Calculated properties

Crystal, Symmetry, Case, Method, Result
Sn3 Te4, R-3m, -, "Eliashberg theory (on r2SCAN's linear response, with PBEsol's spin-orbit correction)", "r2SCAN electronic specific heat coefficient γ, including any spin-orbit correction 17.19 mJ/(mol K²); superconducting transition temperature from anisotropic Eliashberg theory in r2SCAN, including any correction for spin-orbit coupling 3.3 K; electron-phonon coupling strength 0.86; Tc from the isotropic Eliashberg equations using r2SCAN with any SOC correction applied 3.1 K; superconducting gap variation across the Fermi surface (r2SCAN, SOC-corrected where applicable) 37 %; r2SCAN London penetration depth λL in the clean limit, including any SOC correction 96 nm"
Ti2CN, R-3m, spin-orbit: if heavy, r2SCAN with the coupling to phonons, "r2SCAN electronic specific heat coefficient γ, including any spin-orbit correction 4.51 mJ/(mol K²)"
Hf5 N2 Zr2, C2/m, -, "Eliashberg theory (on r2SCAN's linear response, with PBEsol's spin-orbit correction)", "r2SCAN electronic specific heat coefficient γ, including any spin-orbit correction 34.47 mJ/(mol K²); superconducting transition temperature from anisotropic Eliashberg theory in r2SCAN, including any correction for spin-orbit coupling 6.1 K; electron-phonon coupling strength 0.81; superconducting critical temperature Tc from the isotropic Eliashberg equations 5.7 K; superconducting gap variation across the Fermi surface (r2SCAN, SOC-corrected where applicable) 38 %; London magnetic penetration depth of the defect-free crystal 112 nm"
Al7 La2, P-3m1, -, r2SCAN with the coupling to phonons, "r2SCAN electronic specific heat coefficient γ, including any spin-orbit correction 11.53 mJ/(mol K²)"